Simulation summary

According to r2SCAN+rVV10, Bi2Se3 (bismuth(III) selenide) [R-3c] has a magnetic moment per formula unit of 0.00 μB. At the r2SCAN+U level, Cr2ClF5 [I41md] shows a net moment per formula unit of 0.00 μB. At the DFT-r2SCAN level, BaAu2Se2 [P41212] shows a total magnetic moment of 0.00 μB/formula unit. At the r2SCAN+rVV10 level, CaNdTe2 [P4/mmm] (remark: 4f moments left out) shows a total magnetic moment of 0.00 μB/formula unit. At the DFT-HSE06 level, MnS (manganese(II) sulfide) [Cmc21] shows a net moment per formula unit of 0.00 μB. At the DFT-r2SCAN level, RuPd8 [I4/mmm] shows a net moment per formula unit of 5.6 μB. At the r2SCAN+rVV10 level, MoNi3 [R-3m] (remark: another spin order may be lower) shows a magnetic moment per formula unit of 1.58 μB. According to HSE06+D3, 1T-TiTe2 [P-3m1] has a magnetic moment of 0.00 μB per formula unit. According to DFT-PBE, Mn2SO4 [P2/c] (remark: another spin order may be lower) has a total spin moment per formula unit of 10.00 μB. According to DFT-r2SCAN, CoPt [P63/mmc] has a M_tot per f.u. of 2.33 μ_B. At the DFT-HSE06 level, Bi2Zr2O7 [Fd-3m] shows a total magnetic moment of 0.00 μB/formula unit. According to PBE+U, K3Co2F9 [P63/mmc] (remark: another spin order may be lower) has a magnetic moment per formula unit of 7.99 μB. According to r2SCAN+U, Ca2FeSbO6 [P21/c] has a magnetic moment of 0.00 μB/formula unit. According to DFT-HSE06, Ca2GeO4 [Pnma] has a total magnetic moment of 0.00 μB/formula unit. According to r2SCAN+U, ilmenite-type MnSnO3 [R-3] has a total magnetic moment of 0.00 μB per formula unit. According to DFT-PBEsol, C40 vanadium disilicide has a magnetic moment of 0.00 μB/formula unit. At the DFT-HSE06 level, MnAl2 [P6/mmm] (remark: not the ground state) shows a net moment of 3.81 μB/formula unit. At the DFT-r2SCAN level, La2Ga2I [P-6m2] shows a net magnetic moment of 0.00 μB per formula unit. At the r2SCAN+U level, Na2CaCoO4 [I-4] shows a net magnetic moment of 0.00 μB per formula unit. According to r2SCAN+rVV10, ErCoO3 (erbium cobaltite) [Pnma] (remark: 4f moments left out) has a total spin moment of 0.00 μB per formula unit. At the r2SCAN+rVV10 level, Sr24MoSi7O8 [Pm] shows a total magnetic moment per formula unit of 0.00 μB. According to DFT-PBEsol, Sc3SiSe2 [Immm] has a magnetic moment of 0.00 μB/formula unit. At the revTPSS level, CuCoAl [P-62m] (remark: another spin order may be lower) shows a net moment per formula unit of 0.79 μB. According to DFT-r2SCAN, Cd8Se7S [F-43m] has a magnetic moment of 0.00 μB/formula unit. At the revPBE level, Fe2Ni [P-3m1] shows a magnetic moment of 5.71 μB per formula unit. At the DFT-r2SCAN level, IrBi2 [C2/m] shows a total spin moment per formula unit of 0.00 μB. At the DFT-r2SCAN level, Fe13Cu2Si4 [Cmcm] shows a total magnetic moment of 30.66 μB/formula unit. At the DFT-r2SCAN level, Ba2CaMnN4 [Pbca] shows a magnetic moment of 1.00 μB per formula unit. At the DFT-r2SCAN level, FeIr4Al3 [Im-3m] shows a total spin moment per formula unit of 0.00 μB. According to B3LYP, NaMg31Ge16 [I-43m] has a magnetic moment of 0.00 μB/formula unit. At the DFT-r2SCAN level, TaRhGa [P-62m] shows a net moment per formula unit of 0.00 μB. According to HSE06+D3, Al3AsSe3 [Cm] has a magnetic moment per formula unit of 0.00 μB.